Simulation summary

Task: estimate the r2SCAN+U result for NaNiIO6 (space group No. 149).
Answer: shear modulus 41 GPa and Young's modulus 102 GPa

Q: What does r2SCAN give for La3B2N4 (space group No. 71)?
A: The resistivity at 300 K is 31.8 μΩ cm.

Q: What does HSE06 give for ordered RbMo0.5W0.5Cl6 (space group No. 166)?
A: The net moment is 0.12 μB per atom.

Task: estimate the r2SCAN + SOC result for CuScSb2S5 (space group No. 36) (remark: The undoped crystal's own electrons and holes change the coefficient by 10 μV/K or more up to 10¹⁸ per cm³ at 900 K, and the second set's often at heavier doping and lower temperature too. Those values hang on the gap, and on giving electrons and holes the same relaxation time. r2SCAN usually makes a gap too narrow. HSE06 gives these bands a gap of 1.53 eV).
Answer: undoped Seebeck coefficient (a, 600 K) -330 μV/K, undoped Seebeck coefficient (a, 900 K) -264 μV/K, undoped Seebeck coefficient (b, 600 K) -898 μV/K, undoped Seebeck coefficient (b, 900 K) -650 μV/K, undoped Seebeck coefficient (c, 600 K) -71 μV/K and undoped Seebeck coefficient (c, 900 K) -49 μV/K

Q: What does r2SCAN give for Ba4Ga2Al3 (space group No. 12)?
A: The plasma frequency is 2.23 eV, the rms Fermi velocity is 2.87 ×10⁵ m/s, the resistivity times mean free path is 30.7 ×10⁻¹⁶ Ω m², the lowest plasma frequency is 1.88 eV, the highest plasma frequency is 2.57 eV and the resistivity times mean free path along best axis is 23.7 ×10⁻¹⁶ Ω m².

Task: estimate the r2SCAN+rVV10 result for a-In0.89W0.11O1.665 (remark: a learned potential made the glass).
Answer: Cahill-Pohl minimum thermal conductivity at 300 K 0.83 W/(m K), Cahill-Pohl minimum thermal conductivity at high temperature 0.92 W/(m K), longitudinal speed of sound 4.65 km/s and transverse speed of sound 2.30 km/s

Q: What does r2SCAN give for K4Cu3Cl10 (space group No. 139)?
A: The bulk modulus is 34 GPa.

Q: What does r2SCAN with HSE06 band edges give for B on Sn's site in half-Heusler ScAuSn (space group F-43m) (in the growth that favours it most)?
A: The formation energy with Fermi level at valence band top (charge +1) is 4.07 eV, the formation energy with Fermi level at valence band top (charge 0) is 3.53 eV and the formation energy with Fermi level at valence band top (charge -1) is 3.56 eV.